First-principles data

When Fe4NbP2 (P4_2/mnm) is calculated with r²SCAN, the states at the Fermi level is 0.56 per eV per atom.